DFT results

Q: What does r²SCAN give for La6Al3S14 in P3, trigonal?
A: The Fermi-level DOS projected onto La 5d orbitals (per eV per La atom) is 0.042, the Fermi-level DOS projected onto La 4f orbitals (per eV per La atom) is 0.043, the Fermi-level DOS projected onto Al 3p orbitals (per eV per Al atom) is 0.017 and the Fermi-level DOS projected onto S 3p orbitals (per eV per S atom) is 0.58.

Task: estimate the r²SCAN result for SrCa2Ga2 in P4/mbm, tetragonal.
Answer: Fermi-level DOS projected onto Sr 4d orbitals (per eV per Sr atom) 0.59, Fermi-level DOS projected onto Ca 3d orbitals (per eV per Ca atom) 0.38, Fermi-level DOS projected onto Ga 4s orbitals (per eV per Ga atom) 0.017 and Fermi-level DOS projected onto Ga 4p orbitals (per eV per Ga atom) 0.69

Q: What does r²SCAN+rVV10 give for Y3RuBi in P2_1/m, monoclinic?
A: The Fermi-level DOS projected onto Y 4d orbitals (per eV per Y atom) is 0.60, the Fermi-level DOS projected onto Ru 4d orbitals (per eV per Ru atom) is 0.45, the Fermi-level DOS projected onto Bi 6s orbitals (per eV per Bi atom) is 0.012 and the Fermi-level DOS projected onto Bi 6p orbitals (per eV per Bi atom) is 0.11.

Task: estimate the r²SCAN result for La3Ir3Ga2 in Cmcm, orthorhombic.
Answer: Fermi-level DOS projected onto La 5d orbitals (per eV per La atom) 0.50, Fermi-level DOS projected onto La 4f orbitals (per eV per La atom) 0.071, Fermi-level DOS projected onto Ir 5d orbitals (per eV per Ir atom) 0.34, Fermi-level DOS projected onto Ga 4s orbitals (per eV per Ga atom) 0.046 and Fermi-level DOS projected onto Ga 4p orbitals (per eV per Ga atom) 0.28

Q: What does r²SCAN give for Sr2Ir4ZnGe3 in P-4m2?
A: The Fermi-level DOS projected onto Sr 4d orbitals (per eV per Sr atom) is 0.27, the Fermi-level DOS projected onto Ir 5d orbitals (per eV per Ir atom) is 0.36, the Fermi-level DOS projected onto Zn 3d orbitals (per eV per Zn atom) is 0.013, the Fermi-level DOS projected onto Ge 4s orbitals (per eV per Ge atom) is 0.054 and the Fermi-level DOS projected onto Ge 4p orbitals (per eV per Ge atom) is 0.26.

Q: What does r²SCAN give for PrIrP in I4_1md, tetragonal?
A: The Fermi-level DOS projected onto Pr 5d orbitals (per eV per Pr atom) is 0.52, the Fermi-level DOS projected onto Ir 5d orbitals (per eV per Ir atom) is 0.60 and the Fermi-level DOS projected onto P 3p orbitals (per eV per P atom) is 0.39.

Q: What does r²SCAN give for CaIrIn2Ga2 in Pmma, orthorhombic?
A: The Fermi-level DOS projected onto Ca 3d orbitals (per eV per Ca atom) is 0.16, the Fermi-level DOS projected onto Ir 5d orbitals (per eV per Ir atom) is 0.20, the Fermi-level DOS projected onto In 5s orbitals (per eV per In atom) is 0.016, the Fermi-level DOS projected onto In 5p orbitals (per eV per In atom) is 0.20, the Fermi-level DOS projected onto Ga 4s orbitals (per eV per Ga atom) is 0.030 and the Fermi-level DOS projected onto Ga 4p orbitals (per eV per Ga atom) is 0.15.

Q: What does r²SCAN give for YbAu2 in I4/mmm?
A: The Fermi-level DOS projected onto Yb 5d orbitals (per eV per Yb atom) is 0.52, the Fermi-level DOS projected onto Yb 4f orbitals (per eV per Yb atom) is 3.48 and the Fermi-level DOS projected onto Au 5d orbitals (per eV per Au atom) is 0.040.

Task: estimate the r²SCAN result for Sr3Co3N5 in P-1, triclinic.
Answer: Fermi-level DOS projected onto Sr 4d orbitals (per eV per Sr atom) 0.056, Fermi-level DOS projected onto Co 3d orbitals (per eV per Co atom) 0.66 and Fermi-level DOS projected onto N 2p orbitals (per eV per N atom) 0.18

Q: What does r²SCAN give for CoSn in P6_3/mmc, hexagonal?
A: The Fermi-level DOS projected onto Co 3d orbitals (per eV per Co atom) is 0.60, the Fermi-level DOS projected onto Sn 5s orbitals (per eV per Sn atom) is 0.033 and the Fermi-level DOS projected onto Sn 5p orbitals (per eV per Sn atom) is 0.32.

Task: estimate the r²SCAN result for V3Mn2Fe in P4/mmm, tetragonal.
Answer: Fermi-level DOS projected onto V 3d orbitals (per eV per V atom) 0.58, Fermi-level DOS projected onto Mn 3d orbitals (per eV per Mn atom) 0.30 and Fermi-level DOS projected onto Fe 3d orbitals (per eV per Fe atom) 0.18

Task: estimate the r²SCAN result for HfAgIn in Cmcm, orthorhombic.
Answer: Fermi-level DOS projected onto Hf 5d orbitals (per eV per Hf atom) 0.72, Fermi-level DOS projected onto Ag 4d orbitals (per eV per Ag atom) 0.045, Fermi-level DOS projected onto In 5s orbitals (per eV per In atom) 0.038 and Fermi-level DOS projected onto In 5p orbitals (per eV per In atom) 0.20